Ca2V3O8 (calcium vanadium oxide) (space group C2/m) / r2SCAN+U / volume 12.0 Å³ per atom
TlPuTeO6 (space group Ima2) / r2SCAN+U / volume 17.2 Å³ per atom
Cu2RuO6 (copper ruthenium oxide) (space group P2/m) / r²SCAN / volume 11.8 Å³ per atom
La-Ir-Al compound LaIrAl6 (space group P4/mmm) / SevenNet-0 (machine-learned potential) / volume 19.6 Å³ per atom
Cs3Bi(PO4)2 (space group P-3m1) / r²SCAN / volume 18.4 Å³ per atom
Ga3AlPSb3 (space group R3m) / mBEEF / volume 26.8 Å³ per atom
Sr2V0.125Sn0.875O4 (space group I4/mmm), disordered solid solution / r2SCAN+U / volume 14.7 Å³ per atom
Ra2CdNpO6 (radium cadmium neptunium oxide) (space group Fm-3m) / r²SCAN / volume 16.4 Å³ per atom
LaFCl2 (space group R3m), pressure: 4 GPa / MACE-MPA-0+D3(BJ) (machine-learned potential) / volume 21.0 Å³ per atom
Pd-In compound PdIn5 (space group P4/mmm), -0.75% strain applied along the [110] axis / GGA-PBEsol / volume 24.6 Å³ per atom
Hg3ZnS2Se2 (space group Cmm2), -2% strain applied along the [100] axis / GGA-PBEsol / volume 25.3 Å³ per atom
Ru2AlP (ruthenium aluminum phosphide) (space group P4/mmm) / r²SCAN / volume 12.7 Å³ per atom
Zr-Mg-Ga compound ZrMg2Ga (space group I4/mmm) / HSE / volume 20.6 Å³ per atom
HfZrAu2Ge4 (hafnium zirconium gold germanide) (space group P4mm) / r²SCAN / volume 18.0 Å³ per atom
Mo3Zn3C (molybdenum zinc carbide) (space group Fd-3m) / r²SCAN / volume 12.9 Å³ per atom
Fr3PuF7 (francium plutonium fluoride) (space group Cm) / r²SCAN / volume 24.7 Å³ per atom